compound  space group  system  functional  remark  result
FeCo5Ga6  Immm  -  DFT (r2SCAN)  -  shortest Co–Ga bond length 2.46 Å; shortest Fe–Ga bond length 2.48 Å
Pm-3m ZrIr3(110) on F-43m LiZnP(110)  -  -  r2SCAN+rVV10 with HSE06 band edges  this method failed a lab check: a barrier's change between two metals on one substrate  Schottky barrier Φ$_n$ 0.95 eV; Schottky barrier Φ$_p$ 0.91 eV
LiGaSiO$_4$  Pna2$_1$  -  DFT (r2SCAN)  -  splitting of the top two valence bands 0.00 eV
Sr-Cd-Sn compound SrCdSn  P6$_3$mc  -  hybrid DFT (HSE06)  -  computed band-gap energy 0.00 eV
Ni6ZnGa5  Cmmm  -  DFT (r2SCAN)  -  Ga 4p PDOS per atom integrated over occupied states 2.5; occupied Ga 4p band centre relative to E$_F$ -4.68 eV
sodium chromium titanium sulfide NaCrTiS$_4$  Cm  -  DFT (r2SCAN)  -  E$_{form}$ -1.38 eV atom⁻¹
calcium vanadium oxide CaV$_2$O$_4$  P2$_1$/m  -  r2SCAN+U  -  E$_{form}$ -2.79 eV atom⁻¹
copper zirconium titanium sulfide CuZrTiS$_4$  Imma  -  DFT (r2SCAN)  -  elastic tensor component C$_{44}$ 34.9 GPa; elastic tensor component C$_{55}$ 43.9 GPa; elastic tensor component C$_{66}$ 33.0 GPa
C$_{10}$H$_{10}$N$_{12}$O$_2$Zn  P2$_1$/c  -  r2SCAN+rVV10  -  modulus of the oxygen nuclear quadrupole coupling e²Qq/h 7.59 MHz; highest O NQR frequency 2.09 MHz
MnInCr4S8  F-43m  (110) surface, ending in half a plane of S over Cr, half a plane of S and MnInCr2S4  DFT (r2SCAN)  -  directionally averaged tensile surface stress 0.9 N/m
Cs$_2$CeS$_2$Br$_2$  I4/mmm  -  r2SCAN+rVV10  -  computed band-gap energy 0.62 eV
magnesium cadmium sulfide MgCdS$_2$  R3m  conduction electrons  HSE06 + SOC  -  S at carrier concentration 1e+18 cm⁻³ and T = 300 K -301 μV K⁻¹; S at carrier concentration 1e+19 cm⁻³ and T = 300 K -126 μV K⁻¹; S at carrier concentration 1e+20 cm⁻³ and T = 300 K -33 μV K⁻¹